Calculated properties

r2SCAN-L gives VAl [Pmma] a volume of the unit cell (4 atoms) of 56.30 Å³. BLYP predicts that Nb2Ta3 [C2/m] has a volume of the unit cell of 188.1 Å³ and a number of atoms in the cell of 10. LDA predicts that tetragonal CeRuPO [P4/nmm, no. 129] has a volume of the unit cell of 121.8 Å³, a number of atoms in the cell of 8 and a volume per atom of 15.23 Å³. r2SCAN predicts that HfTaRe2 [Fm-3m] has a volume of the unit cell of 267.4 Å³ and a number of formula units Z of 4. r2SCAN+rVV10 predicts that orthorhombic BaYAl [Cmcm, no. 63] has a volume of the unit cell of 451.4 Å³, a number of atoms in the cell of 12 and a volume per atom of 37.62 Å³. PBEsol gives eta-AuSn4 [Ccce] a volume of the unit cell (20 atoms) of 496.7 Å³. r2SCAN predicts that tetragonal NaZnAsO4 [I-4, no. 82] has a volume of the unit cell of 199.1 Å³ and a number of formula units Z of 2. r2SCAN+rVV10 gives orthorhombic TmCoO3 [Pnma, no. 62] a volume of the unit cell (20 atoms) of 196.2 Å³.